First-principles data

Compound	Symmetry	Functional	Poisson's ratio νH in the Hill approximation	Speed of sound (longitudinal, polycrystalline) [km/s]	Isotropic aggregate VS [km/s]	Debye characteristic temperature from elastic data [K]
FeCoNi5Pt	Immm, no. 71	r²SCAN	0.291	5.716	3.106	456.7
Pd4Mg3In5	P-43m, no. 215	PBEsol	0.370	3.989	1.812	220.7